Simulation summary

SrSeF in Immm; r2SCAN; mean Bader charge on strontium atoms: 1.62 e; mean Bader charge on selenium atoms: -0.75 e; mean Bader charge on fluorine atoms: -0.87 e
LaPd6Si4 in P-6m2; r2SCAN; mean Bader charge on lanthanum atoms: 1.59 e; mean Bader charge on palladium atoms: -0.54 e; mean Bader charge on silicon atoms: 0.42 e
Mo4Nd2LiRbO16 in C2/c; r2SCAN; mean Bader charge on rubidium atoms: 0.91 e; mean Bader charge on lithium atoms: 0.92 e; mean Bader charge on neodymium atoms: 2.32 e; mean Bader charge on molybdenum atoms: 2.75 e; mean Bader charge on oxygen atoms: -1.09 e
Ga3In2Zn2 in C2/m; r2SCAN; mean Bader charge on zinc atoms: -0.12 e; mean Bader charge on indium atoms: 0.25 e; mean Bader charge on gallium atoms: -0.09 e
SnAl3Pt4Ca2 in P-4m2; r2SCAN; mean Bader charge on calcium atoms: 1.47 e; mean Bader charge on platinum atoms: -2.25 e; mean Bader charge on aluminum atoms: 1.87 e; mean Bader charge on tin atoms: 0.47 e
Ir4HfCa2Ge3 in P-4m2; r2SCAN; mean Bader charge on calcium atoms: 1.43 e; mean Bader charge on hafnium atoms: 1.65 e; mean Bader charge on iridium atoms: -1.25 e; mean Bader charge on germanium atoms: 0.16 e
AlMoZr2 in P4/mmm; r2SCAN; mean Bader charge on zirconium atoms: 1.06 e; mean Bader charge on molybdenum atoms: -1.26 e; mean Bader charge on aluminum atoms: -0.87 e
Ba4Ag2Mn2O2(AsO3)(AsO4)3 in P1; r2SCAN+U; mean Bader charge on silver atoms: 0.61 e; mean Bader charge on barium atoms: 1.66 e; mean Bader charge on manganese atoms: 1.86 e; mean Bader charge on arsenic atoms: 2.50 e; mean Bader charge on oxygen atoms: -1.27 e
Zn6AgIrBa2 in Fm-3m; r2SCAN; mean Bader charge on barium atoms: 1.25 e; mean Bader charge on iridium atoms: -1.40 e; mean Bader charge on silver atoms: -0.88 e; mean Bader charge on zinc atoms: -0.04 e
HfScSr2As4 in P2/m; r2SCAN+rVV10; mean Bader charge on strontium atoms: 1.39 e; mean Bader charge on scandium atoms: 1.68 e; mean Bader charge on hafnium atoms: 1.87 e; mean Bader charge on arsenic atoms: -1.58 e
Bi2TlSr3 in Immm; r2SCAN+rVV10; mean Bader charge on strontium atoms: 1.36 e; mean Bader charge on thallium atoms: -0.60 e; mean Bader charge on bismuth atoms: -1.75 e
C12H12CuN10O2 in P21/c; r2SCAN+rVV10; mean Bader charge on copper atoms: 1.19 e; mean Bader charge on carbon atoms: 0.35 e; mean Bader charge on oxygen atoms: -1.26 e; mean Bader charge on nitrogen atoms: -0.62 e; mean Bader charge on hydrogen atoms: 0.28 e
BiNi4Mg in F-43m; r2SCAN; mean Bader charge on magnesium atoms: 1.62 e; mean Bader charge on nickel atoms: -0.42 e; mean Bader charge on bismuth atoms: 0.07 e
C14H18Br4GeN2 in Cmce; r2SCAN+rVV10; mean Bader charge on nitrogen atoms: -1.39 e; mean Bader charge on hydrogen atoms: 0.07 e; mean Bader charge on germanium atoms: 1.73 e; mean Bader charge on carbon atoms: 0.14 e; mean Bader charge on bromine atoms: -0.51 e
SrAl8 in I4/mmm; r2SCAN; mean Bader charge on strontium atoms: 1.12 e; mean Bader charge on aluminum atoms: -0.14 e
AlTa2Ti in P4/mmm; r2SCAN; mean Bader charge on titanium atoms: 1.06 e; mean Bader charge on tantalum atoms: -0.42 e; mean Bader charge on aluminum atoms: -0.22 e
Mg2Er in P63/mmc; r2SCAN; mean Bader charge on erbium atoms: 0.87 e
AgMg2AlSe4 in I-42m; r2SCAN+rVV10; mean Bader charge on silver atoms: 0.32 e; mean Bader charge on magnesium atoms: 1.65 e; mean Bader charge on aluminum atoms: 2.24 e; mean Bader charge on selenium atoms: -1.47 e
Nb3AsN in Cmcm; r2SCAN; mean Bader charge on niobium atoms: 1.08 e; mean Bader charge on arsenic atoms: -1.47 e; mean Bader charge on nitrogen atoms: -1.77 e
Nb3Zr2Si4 in P21/c; r2SCAN; mean Bader charge on zirconium atoms: 1.45 e; mean Bader charge on niobium atoms: 0.77 e; mean Bader charge on silicon atoms: -1.30 e
CuSr2AtO6 in I4/m; r2SCAN+U; mean Bader charge on strontium atoms: 1.65 e; mean Bader charge on copper atoms: 1.27 e; mean Bader charge on astatine atoms: 2.93 e; mean Bader charge on oxygen atoms: -1.25 e
Na2MnU2(C2O4)6·4H2O in P-1; r2SCAN+U; mean Bader charge on sodium atoms: 0.91 e; mean Bader charge on manganese atoms: 1.62 e; mean Bader charge on uranium atoms: 2.81 e; mean Bader charge on hydrogen atoms: 0.64 e; mean Bader charge on carbon atoms: 1.76 e; mean Bader charge on oxygen atoms: -1.26 e
Zn2Pd2Ba in Fddd; r2SCAN; mean Bader charge on barium atoms: 1.31 e; mean Bader charge on palladium atoms: -0.77 e; mean Bader charge on zinc atoms: 0.12 e
Cr4Cu3O12 in Im-3; r2SCAN+U; mean Bader charge on copper atoms: 1.29 e; mean Bader charge on chromium atoms: 2.08 e; mean Bader charge on oxygen atoms: -1.02 e